DFT results

When ScZnSe₂ [P4/mmm, tetragonal] is calculated with PET-OMat-S (machine-learned potential), the unit cell volume (4 atoms) is 82.91 Å³ and the volume per atom is 20.73 Å³.
We ran r2SCAN on Ga₈Ag₂Cu₃ [P2/m, monoclinic] and found that its unit cell volume (Z = 1) is 214.6 Å³.
When Sr5Pb3TeBr14 [Imm2] is calculated with HSE06+D3, the unit cell volume is 1377 Å³ and the number of atoms in the cell is 46.
When Ga₁₄Au₈K [P3̄m1, trigonal] is calculated with r2SCAN+rVV10, the unit cell volume is 460.5 Å³, the number of atoms in the cell is 23 and the volume per atom is 20.02 Å³.
We ran rev-vdW-DF2 on BiF3 [Cmcm] and found that its unit cell volume (Z = 4) is 218.4 Å³.
We ran PET-OMat-S (machine-learned potential) on TlCu₆Pt [P6̄m2, hexagonal] and found that its unit cell volume is 110.4 Å³, its number of formula units Z is 1 and its volume per atom is 13.80 Å³.
We ran r2SCAN on NiLuC₂ [Amm2, orthorhombic] and found that its unit cell volume (8 atoms) is 91.36 Å³.
We ran HSE06 on H₂O₂ [P4₁2₁2, tetragonal] and found that its unit cell volume (Z = 4) is 141.0 Å³ and its volume per atom is 8.810 Å³.